| crystal | symmetry | case | method | remark | result |
|---|---|---|---|---|---|
| Ca3UO6 | P21/c | (11-2) surface | r2SCAN meta-GGA | perhaps lowered by a distortion | surface energy σ 1.04 J m⁻² |
| rhombohedral Li₂CoSn₃O₈ | R3̄m | - | r2SCAN+U | - | in-plane (ab) electron effective mass 0.36 m0; electron effective mass along [001] 0.45 m0 |
| monoclinic Sn₄Si₇C | Pm | biaxial ε∥ = +1%, (010) plane | PET-OMAD-S (machine-learned potential) | - | volume per atom 22.3 A^3/atom |
| La6IrSe3S2 | C2/m | - | r2SCAN+rVV10 | - | stiffness coefficient c46 -9.8 GPa |
| cubic Ti₄Ge₃(411) | I4̄3d | - | DFT (PBEsol) | - | surface energy σ 2.02 J m⁻² |
| tetragonal CsI₂ | I4/mmm | - | r2SCAN+rVV10 | - | average Bader charge of Cs 0.82 e; average Bader charge of I -0.41 e |
| tetragonal La₂Mn₂O₃Te₂ | I4/mmm | in the La₂Mn₂O₃Se₂ lattice | PET-OMat-S (machine-learned potential) | - | lowest q = 0 optical phonon frequency ν_opt (minus sign if imaginary) 49.37 cm^-1 |
| cubic Sc2O3 | Ia-3 | interstitial O | HSE06 hybrid DFT | - | ε(+/2+) − Ev 0.46 eV; Ec − ε(+/2+) 5.26 eV; ε(0/+) − Ev 0.90 eV; Ec − ε(0/+) 4.81 eV; ε(2−/0) − Ev 2.22 eV; Ec − ε(2−/0) 3.49 eV |
| SrPt2Ge2 | P4/nmm | (100) surface, ending in SrPt2Ge2 over SrPt2Ge2 | r2SCAN meta-GGA | - | surface relaxation Δz of the outer Sr atoms (relative to the slab center, outward positive) -0.01 Å; surface relaxation Δz of the outer Ge atoms (relative to the slab center, outward positive) 0.10 Å |
| CrSiTe3 | R-3 | - | r2SCAN+rVV10 | - | EFG Vzz (Cr) -0.006 ×10²¹ V/m²; asymmetry parameter η of the Cr EFG tensor 0.00; absolute value of the nuclear quadrupole coupling constant of chromium 0.022 MHz; highest Cr NQR frequency 0.011 MHz; EFG Vzz (Si) -3.07 ×10²¹ V/m²; asymmetry parameter η of the Si EFG tensor 0.00 |
| monoclinic ordered PbGe₀.₂₅Sn₀.₇₅ | P2 | - | HSE06 hybrid DFT | - | lowest q = 0 optical phonon frequency ν_opt (minus sign if imaginary) 10.74 cm^-1 |
| K3Ac2NpS6 | C2/m | - | r2SCAN+rVV10 | - | splitting between the top valence band and the next same-spin band 0.00 eV |